First-principles data

crystal & space group & case & functional & result \\
\hline
La1 Mg2 Sn1 & P4/mmm & - & r²SCAN & density of electronic states at ε$_{F}$ 0.41 per eV per atom \\
(10-10)-oriented Au6 Ba1 Sr2 surface & P6/mmm & 21.4 Å film & PBEsol & work function Φ 3.64 eV \\
La1 N1 O1 Sr1 & Pmma & at 600 K & r²SCAN & force from third-order IFCs as % of that from second-order IFCs at classical thermal displacements 22; four-phonon percentage of the total scattering rate of heat-carrying phonons 12; percent of lattice heat conduction due to interband phonon tunneling 6 \\
Cr1 Pd2 Pt8 W1 & Fmmm & - & HSE06 & mean atomic volume 15.0 Å^3/atom \\